Computed values

Calculations on Nb6V3O11 (R-3m, #166) with Meep, on r2SCAN+U with the gap of HSE06 yield a wire-grid extinction ratio at 365 nm of 22.6 dB and a wire-grid transmittance at 365 nm of 67 %.
With Meep, on r2SCAN, we obtain for CuAuS3 (C2/c) a wire-grid extinction ratio at 365 nm of 14.8 dB and a wire-grid transmittance at 365 nm of 72 %.
Calculations on NaZn3V4O12 (R-3) (gap: own, wavelength: 365, period: 100, width: 30, height: 150) with Meep, on r2SCAN+U yield a wire-grid extinction ratio at 365 nm of 19.9 dB and a wire-grid transmittance at 365 nm of 68 %.